Simulation summary

r²SCAN run on CsTl2TaO4 (cesium thallium tantalum oxide) [Imm2] finished: calculated band gap = 3.42 eV
r²SCAN+rVV10 with HSE06 band edges run on MgHgCd2S4 (magnesium mercury cadmium sulfide) [I-42m], substitutional nickel on the magnesium site finished: PL FWHM (300 K, electron capture, initial charge +1) = 0.32 eV